Crystal, Theory, Result
"CrSi2-type TaGe₂(0001) covered by body-centered cubic Na(111), coincidence cell 3", r2SCAN+rVV10, work per unit area to separate the interface into two free surfaces 1.04 J m-2; shortest nearest-neighbor distance across the interface 2.85 Å; work function difference (Na minus TaGe₂) -1.87 eV
orthorhombic CuSe₂(010) covered by Fe2P-type Pd₂Si(112̄1), r2SCAN+rVV10, work per unit area to separate the interface into two free surfaces 1.06 J m-2; shortest nearest-neighbor distance across the interface 2.30 Å; work function difference (Pd₂Si minus CuSe₂) -0.11 eV